First-principles data

According to DFT (r2SCAN), rhombohedral barium cerate has an electrons per atom (filled shells, O 2p) of 4.9 and a band centre from the valence band top (filled shells, O 2p) of -1.38 eV.

According to DFT (r2SCAN), SrLaPt2In4 (Amm2) has an electrons per atom (filled shells, In 5s) of 1.2, a band centre from the Fermi level (filled shells, In 5s) of -5.79 eV, an electrons per atom (filled shells, In 5p) of 2.2 and a band centre from the Fermi level (filled shells, In 5p) of -2.81 eV.

According to DFT (r2SCAN), PuScSn6 (P4/mmm) has an electrons per atom (filled shells, Pu 6d) of 2.6, a band centre from the Fermi level (filled shells, Pu 6d) of -3.85 eV, an electrons per atom (filled shells, Pu 5f) of 5.7, a band centre from the Fermi level (filled shells, Pu 5f) of -0.84 eV, an electrons per atom (filled shells, Sc 3d) of 1.9 and a band centre from the Fermi level (filled shells, Sc 3d) of -2.08 eV.

At the DFT (r2SCAN) level, Pd8Ga2Bi (C2/m) shows an electrons per atom (filled shells, Bi 6s) of 1.7, a band centre from the Fermi level (filled shells, Bi 6s) of -11.45 eV, an electrons per atom (filled shells, Bi 6p) of 3.0 and a band centre from the Fermi level (filled shells, Bi 6p) of -4.08 eV.

At the DFT (r2SCAN) level, potassium sodium hexafluorosilicate (Pnma) shows an electrons per atom (filled shells, K 3p) of 6.0, a band centre from the valence band top (filled shells, K 3p) of -8.89 eV, an electrons per atom (filled shells, Si 3p) of 0.6, a band centre from the valence band top (filled shells, Si 3p) of -3.87 eV, an electrons per atom (filled shells, F 2p) of 5.7 and a band centre from the valence band top (filled shells, F 2p) of -1.77 eV.

According to DFT (r2SCAN), MgNi4Si6 (I-42m) has an electrons per atom (filled shells, Ni 3d) of 8.9, a band centre from the Fermi level (filled shells, Ni 3d) of -3.51 eV, an electrons per atom (filled shells, Si 3p) of 2.9 and a band centre from the Fermi level (filled shells, Si 3p) of -4.67 eV.

At the r²SCAN+rVV10 level, Hg2UCl5 (I4/mmm) shows an electrons per atom (filled shells, Hg 5d) of 10, a band centre from the Fermi level (filled shells, Hg 5d) of -6.15 eV, an electrons per atom (filled shells, U 6d) of 2.3, an electrons per atom (filled shells, U 5f) of 2.9, a band centre from the Fermi level (filled shells, U 5f) of -1.75 eV and an electrons per atom (filled shells, Cl 3p) of 5.3.

According to DFT (r2SCAN), CsBa2Al2F11 (I4/mmm) has an electrons per atom (filled shells, F 2p) of 5.7 and a band centre from the valence band top (filled shells, F 2p) of -1.34 eV.

At the DFT (r2SCAN) level, YFe6Ge6 (Cmcm) shows an electrons per atom (filled shells, Ge 4p) of 3.0 and a band centre from the Fermi level (filled shells, Ge 4p) of -4.09 eV.

According to DFT (r2SCAN), Er2Zn(SO4)2(TeO3)2 (P-1) has an electrons per atom (filled shells, Te 5p) of 1.9, a band centre from the valence band top (filled shells, Te 5p) of -3.89 eV, an electrons per atom (filled shells, S 3p) of 1.2, a band centre from the valence band top (filled shells, S 3p) of -6.64 eV, an electrons per atom (filled shells, O 2p) of 4.9 and a band centre from the valence band top (filled shells, O 2p) of -2.90 eV.

According to DFT (r2SCAN), Zr2Ru3In (P4/mmm) has an electrons per atom (filled shells, In 5p) of 2.1 and a band centre from the Fermi level (filled shells, In 5p) of -3.35 eV.

According to DFT (r2SCAN), Cr3Ni7 (C2/m) has an electrons per atom (filled shells, Cr 3d) of 5.1, a band centre from the Fermi level (filled shells, Cr 3d) of -2.25 eV, an electrons per atom (filled shells, Ni 3d) of 8.8 and a band centre from the Fermi level (filled shells, Ni 3d) of -2.14 eV.

According to DFT (r2SCAN), FeNi (P6_3/mmc) has an electrons per atom (filled shells, Fe 3d) of 6.7, a band centre from the Fermi level (filled shells, Fe 3d) of -2.88 eV, an electrons per atom (filled shells, Ni 3d) of 8.8 and a band centre from the Fermi level (filled shells, Ni 3d) of -2.36 eV.

At the DFT (r2SCAN) level, Ba2Au3SnGe4 (P-4m2) shows an electrons per atom (filled shells, Ba 5p) of 6.0, a band centre from the Fermi level (filled shells, Ba 5p) of -13.62 eV, an electrons per atom (filled shells, Au 5d) of 9.6, a band centre from the Fermi level (filled shells, Au 5d) of -4.91 eV, an electrons per atom (filled shells, Sn 5s) of 1.5 and a band centre from the Fermi level (filled shells, Sn 5s) of -7.40 eV.

At the r²SCAN+rVV10 level, TlNpSe2Cl (P21/m) shows an electrons per atom (filled shells, Tl 6s) of 1.9, a band centre from the valence band top (filled shells, Tl 6s) of -3.94 eV, an electrons per atom (filled shells, Tl 6p) of 0.8, an electrons per atom (filled shells, Np 6d) of 2.2, an electrons per atom (filled shells, Np 5f) of 3.9 and a band centre from the valence band top (filled shells, Np 5f) of -0.89 eV.

At the r²SCAN+rVV10 level, K3Tl2NpS6 (C2/m) shows an electrons per atom (filled shells, Np 5f) of 3.9, a band centre from the Fermi level (filled shells, Np 5f) of -1.38 eV, an electrons per atom (filled shells, S 3p) of 4.7 and a band centre from the Fermi level (filled shells, S 3p) of -2.57 eV.